## tetragonal LiPdH (P4/mmm), face: (0 0 1)
r2SCAN+rVV10 results
remark: with most of the surface rearranged
Wulff-shape surface energy Σγ_hkl A$_{hkl}$/ΣA_hkl: 0.93 J m-2
fractional area of the dominant set of symmetry-equivalent faces on the Wulff polyhedron: 51 %
flatness of the crystal's equilibrium form: 1
particle elongation (Gibbs–Wulff construction): 1.16
equilibrium crystal shape (ECS) sphericity Ψ: 0.96
formation energy of a 5 nm nanoparticle: -0.314 eV/atom